Computed values

Formula	Symmetry	Case	Functional	Lowest optical phonon at the zone centre (negative if imaginary) [cm⁻¹]	Mean linear thermal expansion coefficient at 300 K [10⁻⁶/K]	Mean Grüneisen parameter at 300 K	Heat capacity at constant pressure at 300 K [J/(mol K)]	Entropy at 298.15 K [J/(mol K)]	lab value
C54 TiSi<sub>2</sub>	Fddd	at 12 GPa	PET-OMAD-S (machine-learned potential)	170.6	8.030	1.700	62.94	55.65	TiSi2 (Fddd) at ambient pressure: heat capacity 65.49 J/(mol K) (298 K), standard entropy 61.1 J/(mol K) (298.15 K); TiSi2 (orthorhombic, Fddd) at ambient pressure: linear thermal expansion coefficient 10.4 10⁻⁶/K